Calculated properties

Zr4CN3 (space group Cmmm)
functional: GGA-PBEsol
unit cell volume (Z = 2): 192.4 Å³
volume per atom: 12.03 Å³

zirconium tin telluride (ZrSnTe4) (space group Cmc21)
functional: r²SCAN
unit cell volume: 808.3 Å³
number of atoms in the cell: 24
volume per atom: 33.68 Å³

Mg-Cu-Au compound MgCu3Au4 (space group Pmma)
functional: r²SCAN
unit cell volume (16 atoms): 242.4 Å³
volume per atom: 15.15 Å³

gadolinium tin telluride (GdSnTe) (space group P4/nmm)
functional: r²SCAN
unit cell volume: 173.1 Å³
number of atoms in the cell: 6

VGe2W3 (space group P4/mmm)
functional: MACE-MPA-0 (machine-learned potential)
unit cell volume: 88.30 Å³
number of atoms in the cell: 6

Zr-Nb-Cr compound ZrNbCr4 (space group F-43m)
functional: GGA-PBEsol
unit cell volume: 337.0 Å³
number of formula units Z: 4

HfRu7B (space group Pmma)
functional: r²SCAN
unit cell volume: 244.6 Å³
number of formula units Z: 2
volume per atom: 13.59 Å³

Zn4S3O (space group P3m1)
functional: MACE-MPA-0 (machine-learned potential)
unit cell volume (Z = 1): 145.5 Å³

copper indium tungsten oxide (CuInW2O8) (space group C2/c)
functional: GGA-PBE
unit cell volume (48 atoms): 577.0 Å³
volume per atom: 12.02 Å³

Cr-Mg-Al compound Cr3Mg4Al4 (space group Cm)
functional: GGA-PBEsol
unit cell volume: 366.8 Å³
number of atoms in the cell: 22
volume per atom: 16.67 Å³

Hg7S4Te3 (space group R3m)
functional: GGA-PBEsol
unit cell volume (hexagonal axes): 1220 Å³
number of atoms in the cell: 42

Ca-Sc-Pt compound CaSc3Pt4 (space group P4/mmm)
functional: r²SCAN
unit cell volume (Z = 1): 146.9 Å³

AgFeAs (space group P4/nmm)
functional: MACE-MPA-0 (machine-learned potential)
unit cell volume: 92.59 Å³
number of atoms in the cell: 6

W-Mo compound W3Mo (space group I4/mmm)
functional: r²SCAN
unit cell volume: 253.6 Å³
number of formula units Z: 4

Li4Co3Sn3Sb2O16 (space group Cm)
functional: r2SCAN+U
unit cell volume: 625.0 Å³
number of atoms in the cell: 56
volume per atom: 11.16 Å³

Ga4P3Bi (space group I-42m)
functional: SOGGA11
unit cell volume: 363.7 Å³
number of formula units Z: 2

tantalum vanadium nitride (Ta3V3N4) (space group P4mm)
functional: GGA-PBEsol
unit cell volume: 107.3 Å³
number of formula units Z: 1

La-Ag-Zn compound LaAgZn (space group Pnma)
functional: r²SCAN
unit cell volume (12 atoms): 279.0 Å³

barium magnesium germanide (BaMgGe) (space group P4/nmm)
functional: r²SCAN
unit cell volume: 172.7 Å³
number of formula units Z: 2
volume per atom: 28.78 Å³

Sr-Pd compound SrPd3 (space group Pm-3m)
functional: r²SCAN
unit cell volume: 74.36 Å³
number of formula units Z: 1

molybdenum cobalt germanide (MoCoGe) (space group Pnma)
functional: r2SCAN+rVV10
unit cell volume: 156.9 Å³
number of atoms in the cell: 12

Y-Pt-Ga compound Y11Pt4Ga9 (space group Cmmm)
functional: r²SCAN
unit cell volume: 1062 Å³
number of formula units Z: 2
volume per atom: 22.12 Å³

manganese cobalt silicide (Mn3Co3Si2) (space group Pn-3m)
functional: r²SCAN
unit cell volume (Z = 2): 176.2 Å³

Y-Al compound Y3Al2 (space group P42/mnm)
functional: LDA
unit cell volume: 484.1 Å³
number of formula units Z: 4